First-principles data

* YbAgO2(01-15) surface (space group No. 166), terminated by a half layer of Ag, with O beneath: r2SCAN meta-GGA surface energy per unit area 1.0 J/m²
* RhPt2Ge2 (space group No. 164): DFT (PBEsol) lowest Γ-point phonon frequency excluding acoustic modes (imaginary reported as negative) 36.49 cm^-1
* Ba2NdBiO6 (space group No. 12): r²SCAN shifted to the HSE06 gap (remark: 4f levels left out) photon energy hν at the 1 per micron onset of direct absorption 4.09 eV, calculated offset of the absorption onset above the band gap 0.57 eV, photon energy hν at the 10 per micron onset of direct absorption 4.39 eV, α_dir(589 nm) 0.00 per μm, ideal solar cell efficiency for a 0.5 μm thick absorber with direct absorption only 0.1 %
* YRu3B2 (space group P6/mmm): r2SCAN meta-GGA principal component of the electric field gradient at the yttrium site 11.0 ×10²¹ V/m², η of the EFG at Y 0.00, principal component of the electric field gradient at the ruthenium site -6.52 ×10²¹ V/m², η of the EFG at Ru 0.82, Ru quadrupolar coupling magnitude 72.5 MHz, highest NQR transition frequency for Ru 19.7 MHz